Computed values

## Pt12Zn3Ge (No. 123)
r²SCAN results
cell volume V: 237.9 Å³
number of formula units Z: 1

## TaVW2 (No. 10)
PBE results
cell volume V (Z = 2): 127.5 Å³

## AuCu2NiSn2 (No. 12)
SevenNet-l3i5 (machine-learned potential) results
cell volume V: 402.0 Å³
number of formula units Z: 4

## In2SbAs (P-4m2)
r²SCAN results
cell volume V: 127.1 Å³
number of atoms in the cell: 4
volume per atom: 31.78 Å³

## BaPbZr2O6 (No. 25)
LDA results
cell volume V: 141.9 Å³
number of formula units Z: 1

## Y4HgCl12 (No. 12)
r2SCAN+rVV10 results
cell volume V (Z = 4): 2158 Å³
volume per atom: 31.74 Å³

## Ti2ScN (R-3m)
r²SCAN results
cell volume V (hexagonal axes): 180.3 Å³
number of atoms in the cell: 12

## SrSnS3 (No. 12)
SevenNet-l3i5 (machine-learned potential) results
cell volume V (20 atoms): 503.4 Å³

## AgCu (No. 166)
PBEsol results
cell volume V (hexagonal axes, Z = 3): 85.08 Å³

## K8Sb2Se (No. 71)
r²SCAN results
cell volume V: 850.3 Å³
number of atoms in the cell: 22

## Hf2NbN3 (No. 164)
SevenNet-l3i5 (machine-learned potential) results
cell volume V: 69.24 Å³
number of atoms in the cell: 6

## Rb3CoRh2S6 (No. 12)
r²SCAN results
cell volume V: 492.5 Å³
number of atoms in the cell: 24

## BaAuAs (P-6m2)
PET-MAD-S 1.6 (machine-learned potential) results
cell volume V: 83.19 Å³
number of formula units Z: 1

## BaCaMg2Sn2 (P-3m1)
r²SCAN results
cell volume V: 181.6 Å³
number of formula units Z: 1
volume per atom: 30.27 Å³

## K2Hg7 (No. 164)
MACE-MPA-0 (machine-learned potential) results
cell volume V: 289.9 Å³
number of atoms in the cell: 9

## Ba5CaO6 (No. 12)
MACE-MPA-0 (machine-learned potential) results
cell volume V: 492.1 Å³
number of formula units Z: 2
volume per atom: 20.51 Å³